Simulation summary

Pt$_5$Nd in P6/mmm by r2SCAN → unscreened plasma energy of free electrons 5.25 eV, least unscreened plasma energy over polarisations 4.61 eV, lowest plasmon 9.51 eV, plasmonic quality −ε1/ε2 at 633 nm 0.30, sunlight absorbed by an opaque piece 34 %, daylight through a 10 nm film 19 %
PtCo$_3$Sc$_2$ in P6$_3$/mmc by r2SCAN → unscreened plasma energy of free electrons 3.28 eV, least unscreened plasma energy over polarisations 3.12 eV, lowest plasmon 9.32 eV, plasmonic quality −ε1/ε2 at 633 nm 0.13, sunlight absorbed by an opaque piece 40 %, daylight through a 10 nm film 21 %
Au2GeTe in R-3m by r2SCAN → unscreened plasma energy of free electrons 7.55 eV, least unscreened plasma energy over polarisations 7.36 eV, plasmonic quality −ε1/ε2 at 633 nm 1.2, sunlight absorbed by an opaque piece 22 %, daylight through a 10 nm film 20 %
Zr3TiN in Pm-3m by r2SCAN → unscreened plasma energy of free electrons 3.09 eV, lowest plasmon 16.77 eV, plasmonic quality −ε1/ε2 at 633 nm 0.04, sunlight absorbed by an opaque piece 43 %, daylight through a 10 nm film 28 %, mean interband ε2 from 800 to 2500 nm 41
MgLiGe in Pmmn by r2SCAN → unscreened plasma energy of free electrons 5.57 eV, least unscreened plasma energy over polarisations 1.28 eV, lowest plasmon 14.02 eV, sunlight absorbed by an opaque piece 47 %, daylight through a 10 nm film 37 %, width of hyperbolic range 1.58 eV
Y5Sb4P in I4/mmm by r²SCAN+rVV10 → unscreened plasma energy of free electrons 1.90 eV, lowest plasmon 15.22 eV, sunlight absorbed by an opaque piece 61 %, daylight through a 10 nm film 37 %, width of hyperbolic range 0.00 eV, mean interband ε2 from 800 to 2500 nm 8.5
Sr2Pd3 in Immm by r2SCAN → unscreened plasma energy of free electrons 3.18 eV, least unscreened plasma energy over polarisations 2.63 eV, lowest plasmon 6.93 eV, sunlight absorbed by an opaque piece 50 %, daylight through a 10 nm film 34 %, width of hyperbolic range 0.00 eV
Sn$_4$SbTe$_2$Se in P2/m by r²SCAN+rVV10 → unscreened plasma energy of free electrons 4.46 eV, least unscreened plasma energy over polarisations 4.37 eV, lowest plasmon 15.01 eV, plasmonic quality −ε1/ε2 at 633 nm 0.46, sunlight absorbed by an opaque piece 32 %, daylight through a 10 nm film 11 %